First-principles data

Compound	Space group	Functional	Remark	Mixing enthalpy with respect to Cmmm SnGeO4 and Cmmm SnSiO4 [meV atom⁻¹]
Sn4SiGe3O16	Immm	RPBE	doubtful: it includes the strain energy of another functional's geometry	2.824